Computed values

tetragonal CaRh₂Ge₂ in I4/mmm, no. 139; DFT-r2SCAN; lattice vibrational entropy at 50 K: 12.0 J/(mol K); lattice vibrational entropy at 100 K: 47.5 J/(mol K); lattice vibrational entropy at 200 K: 112.0 J/(mol K); lattice vibrational entropy at 298 K: 157.5 J/(mol K); lattice vibrational entropy at 600 K: 241.5 J/(mol K); lattice vibrational entropy at 1000 K: 304.5 J/(mol K)
orthorhombic TiCu₂ in Cmcm, no. 63; DFT-r2SCAN; E_hull: 0.0 meV atom⁻¹; cohesive energy (E_coh): 4.29 eV per atom; DOS at EF: 0.30 per eV per atom; γ_bare: 2.10 mJ/(mol K²); ρ: 7.39 g/cm^3
orthorhombic Mg₃Pd₄In₄ in Immm, no. 71; DFT-r2SCAN; E_hull: 69 meV atom⁻¹; cohesive energy (E_coh): 3.34 eV per atom; DOS at EF: 0.36 per eV per atom; γ_bare: 9.3 mJ/(mol K²); ρ: 7.64 g/cm^3
hexagonal WTiMo₂S₈ in P6̄m2, no. 187; PBEsol+DMFT; Sommerfeld coefficient γ: 2.35 mJ/(mol K²)
rhombohedral Sc₃Ni₄ in R3̄, no. 148; DFT-r2SCAN; E_hull: 64 meV atom⁻¹; cohesive energy (E_coh): 4.80 eV per atom; DOS at EF: 0.49 per eV per atom; γ_bare: 8.19 mJ/(mol K²); ρ: 5.89 g/cm^3
tetragonal Sr₂Au₃GaGe₄ in P4̄m2, no. 115; DFT-r2SCAN; E_hull: 27 meV atom⁻¹; cohesive energy (E_coh): 3.72 eV per atom; DOS at EF: 0.25 per eV per atom; γ_bare: 5.8 mJ/(mol K²); ρ: 8.73 g/cm^3; formation enthalpy with spin-orbit coupling: -0.512 eV per atom
orthorhombic tricopper silicide (Cu3Si) in Pmmm, no. 47; DFT-r2SCAN; E_hull: 93 meV atom⁻¹; cohesive energy (E_coh): 4.07 eV per atom; DOS at EF: 0.31 per eV per atom; γ_bare: 2.92 mJ/(mol K²); ρ: 7.72 g/cm^3
LaNiB in Cmce; PET-MAD, harmonic, on a structure that the potential relaxed and DFT didn't; ω_upper/ω_lower of the lowest phonon gap (MLIP, 1 if none): 1.08; zero-point energy from a machine-learned potential: 44.1 meV atom⁻¹; vibrational contribution to the entropy at T = 298 K (ML potential): 91.8 J/(mol K)
tetragonal SrRh₂Ge₂ in I4/mmm, no. 139; DFT-r2SCAN; Cv (T = 50 K): 35.0 J/(mol K); Cv (T = 100 K): 79.5 J/(mol K); Cv (T = 200 K): 110.0 J/(mol K); Cv (T = 298 K): 117.5 J/(mol K); Cv (T = 600 K): 123.0 J/(mol K); Cv (T = 1000 K): 124.0 J/(mol K)
L21 Co₂VSi; DFT-r2SCAN; E_hull: 0.0 meV atom⁻¹; cohesive energy (E_coh): 5.16 eV per atom; DOS at EF: 0.67 per eV per atom; γ_bare: 6.28 mJ/(mol K²); ρ: 7.33 g/cm^3
crystalline PdSn; DFT-r2SCAN; volume change on formation from the elements: -8.48 %; heat of formation (ΔH_form): -111.0 kJ/mol; formation energy relative to competing phases: -14.6 kJ/mol
rhombohedral Ni₂ScSbO₆ in R3, no. 146; r²SCAN+U; lattice vibrational entropy at 50 K: 5 J/(mol K); lattice vibrational entropy at 100 K: 31 J/(mol K); lattice vibrational entropy at 200 K: 102 J/(mol K); lattice vibrational entropy at 298 K: 169 J/(mol K); lattice vibrational entropy at 600 K: 318 J/(mol K); lattice vibrational entropy at 1000 K: 440 J/(mol K)
rhombohedral ScZrPt₂Sn₂ in R3m, no. 160; DFT-r2SCAN; E_hull: 9 meV atom⁻¹; cohesive energy (E_coh): 5.72 eV per atom; DOS at EF: 0.53 per eV per atom; γ_bare: 7.50 mJ/(mol K²); ρ: 9.76 g/cm^3; formation enthalpy with spin-orbit coupling: -1.118 eV per atom
trigonal La₂Pd₆Al in P3̄m1, no. 164; DFT-r2SCAN; E_hull: 11 meV atom⁻¹; cohesive energy (E_coh): 4.89 eV per atom; DOS at EF: 0.26 per eV per atom; γ_bare: 5.58 mJ/(mol K²); ρ: 9.16 g/cm^3
cubic HfNi₄Ag in F4̄3m, no. 216; PBEsol+DMFT; Sommerfeld coefficient γ: 13.542 mJ/(mol K²)
MoMnGaC in P63mc; DFT-r2SCAN; E_hull: 54 meV atom⁻¹; cohesive energy (E_coh): 4.97 eV per atom; DOS at EF: 0.44 per eV per atom; γ_bare: 4.12 mJ/(mol K²); ρ: 7.86 g/cm^3
tetragonal Fe₄AlSi₃ in P4/mmm, no. 123; DFT-r2SCAN; E_hull: 1 meV atom⁻¹; cohesive energy (E_coh): 4.83 eV per atom; DOS at EF: 0.26 per eV per atom; γ_bare: 4.96 mJ/(mol K²); ρ: 6.69 g/cm^3
cubic ordered Ta₀.₇₅Nb₀.₂₅FeCoGa in P4̄3m, no. 215, ε_biax = -1.5% in the (111) plane; PBEsol+DMFT; Sommerfeld coefficient γ: 22.772 mJ/(mol K²)
tetragonal titanium aluminide (TiAl) in P4/mmm, no. 123, constrained to the MnAl lattice; PBEsol+DMFT; Sommerfeld coefficient γ: 5.054 mJ/(mol K²)
triclinic ordered TiSn₀.₁₂₅Si₀.₈₇₅ in P1̄, no. 2; r²SCAN, quasi-harmonic to first order, at constant pressure, with the electrons' part, if any; constant-pressure heat capacity Cp at 300 K computed with the r2SCAN functional: 44.0 J/(mol K)
HfZrTiNi3PdAs4 in Pm; DFT-r2SCAN; E_hull: 39 meV atom⁻¹; cohesive energy (E_coh): 5.00 eV per atom; DOS at EF: 0.18 per eV per atom; γ_bare: 4.7 mJ/(mol K²); ρ: 8.48 g/cm^3; formation enthalpy with spin-orbit coupling: -0.795 eV per atom
cubic La₃Sc in Pm3̄m, no. 221; DFT-r2SCAN; E_hull: 48 meV atom⁻¹; cohesive energy (E_coh): 3.91 eV per atom; DOS at EF: 1.16 per eV per atom; γ_bare: 10.92 mJ/(mol K²); ρ: 5.67 g/cm^3
amorphous Hf₂₉.₇Y₈.₄O₄₁.₅N₂₀.₄; r²SCAN+rVV10 (remark: a learned potential made the glass); S_vib(300 K): 2.53 k_B per atom; E_ZPE: 65.7 meV atom⁻¹
LiNbO3-type ZnTiO3 in R3c, element: Zn; r²SCAN+U, harmonic, at constant volume; vibrational heat capacity Cv at 298 K from r2SCAN+U harmonic phonons: 96.0 J/(mol K)